Ag2AuIn [I-4m2]
functional: r²SCAN
interband ε2 (3 eV): 7.5
interband ε2 (5 eV): 3.5